First-principles data

Compound; Symmetry; System; Functional; Result
BaBiTeS2; P2_1/m, no. 11; -; r2SCAN+rVV10; net magnetization 0.00 Bohr magnetons per atom
CsCu2IBr2; Cmcm, no. 63; -; r2SCAN+rVV10; "ρ 5.07 g/cm^3; energy relative to competing phases -4 meV per atom; cohesive energy 3.12 eV/atom"
GaSb doped to 10^19.45 cm⁻³ with germanium, grown at 700 °C in 10^−1 bar of hydrogen with the anion chemical potential a fraction 0.66 of the way from the anion-poor to the anion-rich limit, and subsequently annealed at 450 °C; -; -; VASP (PBEsol); "log10 of the p-type carrier density in 1/cm³ 19.60; log10 of the compensating charge concentration in cm⁻³ 15.59; log10 dopant solubility [cm^-3] 20.67; supersaturation expressed as a chemical potential difference -0.533 eV"
SrSnP; P4/nmm; (001) surface; r2SCAN; surface energy per unit area 0.39 J/m²